FrGaP [Immm] was studied in r2SCAN+rVV10, where its plasma frequency equals 1.07 eV, its RMS Fermi velocity equals 2.26 ×10⁵ m/s, its product of electrical resistivity ρ and carrier mean free path λ equals 105 ×10⁻¹⁶ Ω m², its lowest plasma frequency ω<sub>p</sub> equals 0.21 eV, its max. plasma freq. equals 1.47 eV and its ρ × λ (best axis) equals 61.5 ×10⁻¹⁶ Ω m². Nb<sub>4</sub>SiB [P4/mcc] was studied in DFT-r2SCAN, where its plasma frequency equals 3.58 eV, its RMS Fermi velocity equals 4.06 ×10⁵ m/s, its product of electrical resistivity ρ and carrier mean free path λ equals 16.4 ×10⁻¹⁶ Ω m², its lowest plasma frequency ω<sub>p</sub> equals 3.16 eV, its max. plasma freq. equals 4.29 eV and its ρ × λ (best axis) equals 11.5 ×10⁻¹⁶ Ω m². MgPdZn [Cmcm] was studied in DFT-r2SCAN, where its plasma frequency equals 6.26 eV, its RMS Fermi velocity equals 9.65 ×10⁵ m/s, its product of electrical resistivity ρ and carrier mean free path λ equals 12.6 ×10⁻¹⁶ Ω m², its lowest plasma frequency ω<sub>p</sub> equals 5.47 eV, its max. plasma freq. equals 6.87 eV and its ρ × λ (best axis) equals 10.7 ×10⁻¹⁶ Ω m². TaRuP [Pnma] was studied in DFT-r2SCAN, where its plasma frequency equals 2.05 eV, its RMS Fermi velocity equals 3.39 ×10⁵ m/s, its product of electrical resistivity ρ and carrier mean free path λ equals 40.8 ×10⁻¹⁶ Ω m², its lowest plasma frequency ω<sub>p</sub> equals 1.58 eV, its max. plasma freq. equals 2.26 eV and its ρ × λ (best axis) equals 32.2 ×10⁻¹⁶ Ω m². ZrNiRhAl [F-43m] was studied in DFT-r2SCAN, where its plasma frequency equals 1.04 eV, its RMS Fermi velocity equals 1.83 ×10⁵ m/s and its product of electrical resistivity ρ and carrier mean free path λ equals 92.4 ×10⁻¹⁶ Ω m². Y8AuGe3Te4 [R-3m] was studied in r2SCAN+rVV10, where its plasma frequency equals 1.94 eV, its RMS Fermi velocity equals 2.92 ×10⁵ m/s, its product of electrical resistivity ρ and carrier mean free path λ equals 40.1 ×10⁻¹⁶ Ω m², its lowest plasma frequency ω<sub>p</sub> equals 1.81 eV, its max. plasma freq. equals 2.17 eV and its ρ × λ (best axis) equals 31.7 ×10⁻¹⁶ Ω m². Within DFT-r2SCAN, Ag<sub>4</sub>Zn<sub>2</sub>Al<sub>3</sub> [C2/m] is found to have a plasma frequency of 6.25 eV, an RMS Fermi velocity of 9.85 ×10⁵ m/s, a product of electrical resistivity ρ and carrier mean free path λ of 13.2 ×10⁻¹⁶ Ω m², a lowest plasma frequency ω<sub>p</sub> of 6.08 eV, a max. plasma freq. of 6.36 eV and a ρ × λ (best axis) of 12.3 ×10⁻¹⁶ Ω m². Within DFT-r2SCAN, LaIr<sub>3</sub>Ga<sub>2</sub> [P6/mmm] is found to have a plasma frequency of 5.44 eV, an RMS Fermi velocity of 5.75 ×10⁵ m/s, a product of electrical resistivity ρ and carrier mean free path λ of 11.2 ×10⁻¹⁶ Ω m², a lowest plasma frequency ω<sub>p</sub> of 3.44 eV, a max. plasma freq. of 8.06 eV and a ρ × λ (best axis) of 5.77 ×10⁻¹⁶ Ω m². Within DFT-r2SCAN, LaHfSn<sub>3</sub> [P6<sub>3</sub>/mmc] is found to have a plasma frequency of 2.66 eV, an RMS Fermi velocity of 5.37 ×10⁵ m/s, a product of electrical resistivity ρ and carrier mean free path λ of 40.2 ×10⁻¹⁶ Ω m², a lowest plasma frequency ω<sub>p</sub> of 2.65 eV, a max. plasma freq. of 2.67 eV and a ρ × λ (best axis) of 36.3 ×10⁻¹⁶ Ω m². AgTa<sub>2</sub>O<sub>6</sub> [P4/mmm] was studied in DFT-r2SCAN, where its plasma frequency equals 1.50 eV, its RMS Fermi velocity equals 1.49 ×10⁵ m/s, its product of electrical resistivity ρ and carrier mean free path λ equals 36.5 ×10⁻¹⁶ Ω m², its lowest plasma frequency ω<sub>p</sub> equals 0.75 eV, its max. plasma freq. equals 1.76 eV and its ρ × λ (best axis) equals 27.2 ×10⁻¹⁶ Ω m². Within DFT-r2SCAN, LaPt2B2C [I4/mmm] is found to have a plasma frequency of 4.78 eV, an RMS Fermi velocity of 5.87 ×10⁵ m/s, a product of electrical resistivity ρ and carrier mean free path λ of 13.4 ×10⁻¹⁶ Ω m², a lowest plasma frequency ω<sub>p</sub> of 4.70 eV, a max. plasma freq. of 4.93 eV and a ρ × λ (best axis) of 12.5 ×10⁻¹⁶ Ω m². Within DFT-r2SCAN, NbVPd2 [P4/mmm] is found to have a plasma frequency of 4.56 eV, an RMS Fermi velocity of 3.35 ×10⁵ m/s, a product of electrical resistivity ρ and carrier mean free path λ of 8.77 ×10⁻¹⁶ Ω m², a lowest plasma frequency ω<sub>p</sub> of 4.30 eV, a max. plasma freq. of 5.03 eV and a ρ × λ (best axis) of 8.49 ×10⁻¹⁶ Ω m². Pd<sub>7</sub>BiSb<sub>2</sub> [I4/mmm] was studied in DFT-r2SCAN, where its plasma frequency equals 3.94 eV, its RMS Fermi velocity equals 4.27 ×10⁵ m/s, its product of electrical resistivity ρ and carrier mean free path λ equals 16.1 ×10⁻¹⁶ Ω m², its lowest plasma frequency ω<sub>p</sub> equals 3.21 eV, its max. plasma freq. equals 4.26 eV and its ρ × λ (best axis) equals 13.6 ×10⁻¹⁶ Ω m². V<sub>10</sub>Si<sub>6</sub>P [P-31m] was studied in DFT-r2SCAN, where its plasma frequency equals 2.45 eV, its RMS Fermi velocity equals 2.16 ×10⁵ m/s, its product of electrical resistivity ρ and carrier mean free path λ equals 19.0 ×10⁻¹⁶ Ω m², its lowest plasma frequency ω<sub>p</sub> equals 2.43 eV, its max. plasma freq. equals 2.50 eV and its ρ × λ (best axis) equals 18.9 ×10⁻¹⁶ Ω m². Within DFT-r2SCAN, Y<sub>2</sub>MnRh<sub>3</sub>Ge<sub>4</sub> [P-4m2] is found to have a plasma frequency of 2.99 eV, an RMS Fermi velocity of 3.51 ×10⁵ m/s, a product of electrical resistivity ρ and carrier mean free path λ of 21.2 ×10⁻¹⁶ Ω m², a lowest plasma frequency ω<sub>p</sub> of 1.59 eV, a max. plasma freq. of 3.49 eV and a ρ × λ (best axis) of 15.8 ×10⁻¹⁶ Ω m². V2Co3Si [P63/mmc] was studied in DFT-r2SCAN, where its plasma frequency equals 2.24 eV, its RMS Fermi velocity equals 1.59 ×10⁵ m/s, its product of electrical resistivity ρ and carrier mean free path λ equals 17.2 ×10⁻¹⁶ Ω m², its lowest plasma frequency ω<sub>p</sub> equals 1.67 eV, its max. plasma freq. equals 2.47 eV and its ρ × λ (best axis) equals 14.2 ×10⁻¹⁶ Ω m². Within r2SCAN+rVV10, SrMo<sub>6</sub>Te<sub>6</sub> [P-6] is found to have a plasma frequency of 1.60 eV, an RMS Fermi velocity of 4.04 ×10⁵ m/s, a product of electrical resistivity ρ and carrier mean free path λ of 112 ×10⁻¹⁶ Ω m², a lowest plasma frequency ω<sub>p</sub> of 0.27 eV, a max. plasma freq. of 2.74 eV and a ρ × λ (best axis) of 41.8 ×10⁻¹⁶ Ω m². SrPd2As2 [I4/mmm] was studied in DFT-r2SCAN, where its plasma frequency equals 4.52 eV, its RMS Fermi velocity equals 7.33 ×10⁵ m/s, its product of electrical resistivity ρ and carrier mean free path λ equals 19.2 ×10⁻¹⁶ Ω m², its lowest plasma frequency ω<sub>p</sub> equals 2.93 eV, its max. plasma freq. equals 5.13 eV and its ρ × λ (best axis) equals 14.8 ×10⁻¹⁶ Ω m². La<sub>2</sub>InSb<sub>4</sub> [P-4m2] was studied in r2SCAN+rVV10, where its plasma frequency equals 3.98 eV, its RMS Fermi velocity equals 8.38 ×10⁵ m/s, its product of electrical resistivity ρ and carrier mean free path λ equals 29.5 ×10⁻¹⁶ Ω m², its lowest plasma frequency ω<sub>p</sub> equals 1.55 eV, its max. plasma freq. equals 4.75 eV and its ρ × λ (best axis) equals 21.5 ×10⁻¹⁶ Ω m². Within r2SCAN+rVV10, Ba<sub>2</sub>CaTe<sub>2</sub> [P4/mbm] is found to have a plasma frequency of 0.63 eV, an RMS Fermi velocity of 2.19 ×10⁵ m/s, a product of electrical resistivity ρ and carrier mean free path λ of 291 ×10⁻¹⁶ Ω m², a lowest plasma frequency ω<sub>p</sub> of 0.54 eV, a max. plasma freq. of 0.67 eV and a ρ × λ (best axis) of 254 ×10⁻¹⁶ Ω m². Rb2MgZn3F12 [R-3m] was studied in DFT-r2SCAN, where its plasma frequency equals 1.25 eV, its RMS Fermi velocity equals 1.80 ×10⁵ m/s, its product of electrical resistivity ρ and carrier mean free path λ equals 62.2 ×10⁻¹⁶ Ω m², its lowest plasma frequency ω<sub>p</sub> equals 0.84 eV, its max. plasma freq. equals 1.41 eV and its ρ × λ (best axis) equals 50.5 ×10⁻¹⁶ Ω m². Within DFT-r2SCAN, ScRh6SiP3 [P-6] is found to have a plasma frequency of 2.23 eV, an RMS Fermi velocity of 2.07 ×10⁵ m/s, a product of electrical resistivity ρ and carrier mean free path λ of 23.3 ×10⁻¹⁶ Ω m², a lowest plasma frequency ω<sub>p</sub> of 2.00 eV, a max. plasma freq. of 2.62 eV and a ρ × λ (best axis) of 19.0 ×10⁻¹⁶ Ω m². Within DFT-r2SCAN, LaRh<sub>5</sub>Sn<sub>2</sub> [Immm] is found to have a plasma frequency of 3.01 eV, an RMS Fermi velocity of 3.16 ×10⁵ m/s, a product of electrical resistivity ρ and carrier mean free path λ of 18.5 ×10⁻¹⁶ Ω m², a lowest plasma frequency ω<sub>p</sub> of 2.73 eV, a max. plasma freq. of 3.15 eV and a ρ × λ (best axis) of 16.7 ×10⁻¹⁶ Ω m². Cu<sub>3</sub>Si [P6<sub>3</sub>/mmc] was studied in DFT-r2SCAN, where its plasma frequency equals 6.50 eV, its RMS Fermi velocity equals 9.03 ×10⁵ m/s, its product of electrical resistivity ρ and carrier mean free path λ equals 10.7 ×10⁻¹⁶ Ω m², its lowest plasma frequency ω<sub>p</sub> equals 5.48 eV, its max. plasma freq. equals 6.95 eV and its ρ × λ (best axis) equals 9.55 ×10⁻¹⁶ Ω m². La<sub>2</sub>Cu<sub>3</sub> [Cmce] was studied in DFT-r2SCAN, where its plasma frequency equals 3.13 eV, its RMS Fermi velocity equals 3.35 ×10⁵ m/s, its product of electrical resistivity ρ and carrier mean free path λ equals 17.7 ×10⁻¹⁶ Ω m², its lowest plasma frequency ω<sub>p</sub> equals 2.71 eV, its max. plasma freq. equals 3.81 eV and its ρ × λ (best axis) equals 13.0 ×10⁻¹⁶ Ω m². Within DFT-r2SCAN, CoNiRhPt [I-4m2] is found to have a plasma frequency of 6.60 eV, an RMS Fermi velocity of 5.63 ×10⁵ m/s, a product of electrical resistivity ρ and carrier mean free path λ of 7.24 ×10⁻¹⁶ Ω m², a lowest plasma frequency ω<sub>p</sub> of 6.58 eV, a max. plasma freq. of 6.65 eV and a ρ × λ (best axis) of 7.13 ×10⁻¹⁶ Ω m². Mg2InGa6 [Immm] was studied in DFT-r2SCAN, where its plasma frequency equals 5.58 eV, its RMS Fermi velocity equals 8.78 ×10⁵ m/s, its product of electrical resistivity ρ and carrier mean free path λ equals 14.8 ×10⁻¹⁶ Ω m², its lowest plasma frequency ω<sub>p</sub> equals 4.73 eV, its max. plasma freq. equals 6.77 eV and its ρ × λ (best axis) equals 10.6 ×10⁻¹⁶ Ω m². Within r2SCAN+rVV10, Au<sub>2</sub>SnTe<sub>3</sub> [P-3m1] is found to have a plasma frequency of 4.62 eV, an RMS Fermi velocity of 7.28 ×10⁵ m/s, a product of electrical resistivity ρ and carrier mean free path λ of 18.0 ×10⁻¹⁶ Ω m², a lowest plasma frequency ω<sub>p</sub> of 4.48 eV, a max. plasma freq. of 4.88 eV and a ρ × λ (best axis) of 16.4 ×10⁻¹⁶ Ω m². Within DFT-r2SCAN, WIr3Ga2 [P4/mmm] is found to have a plasma frequency of 5.64 eV, an RMS Fermi velocity of 7.00 ×10⁵ m/s, a product of electrical resistivity ρ and carrier mean free path λ of 11.8 ×10⁻¹⁶ Ω m², a lowest plasma frequency ω<sub>p</sub> of 5.31 eV, a max. plasma freq. of 5.80 eV and a ρ × λ (best axis) of 11.0 ×10⁻¹⁶ Ω m². Within DFT-r2SCAN, HfTiFe [Imma] is found to have a plasma frequency of 2.80 eV, an RMS Fermi velocity of 3.32 ×10⁵ m/s, a product of electrical resistivity ρ and carrier mean free path λ of 22.4 ×10⁻¹⁶ Ω m², a lowest plasma frequency ω<sub>p</sub> of 2.28 eV, a max. plasma freq. of 3.29 eV and a ρ × λ (best axis) of 16.2 ×10⁻¹⁶ Ω m². Within DFT-r2SCAN, W5Si3 [I4/mcm] is found to have a plasma frequency of 3.63 eV, an RMS Fermi velocity of 4.02 ×10⁵ m/s, a product of electrical resistivity ρ and carrier mean free path λ of 15.9 ×10⁻¹⁶ Ω m², a lowest plasma frequency ω<sub>p</sub> of 3.43 eV, a max. plasma freq. of 3.73 eV and a ρ × λ (best axis) of 15.2 ×10⁻¹⁶ Ω m². Within DFT-r2SCAN, SrRh<sub>5</sub>P<sub>3</sub> [Cmcm] is found to have a plasma frequency of 2.05 eV, an RMS Fermi velocity of 2.85 ×10⁵ m/s, a product of electrical resistivity ρ and carrier mean free path λ of 35.5 ×10⁻¹⁶ Ω m², a lowest plasma frequency ω<sub>p</sub> of 1.87 eV, a max. plasma freq. of 2.19 eV and a ρ × λ (best axis) of 31.5 ×10⁻¹⁶ Ω m².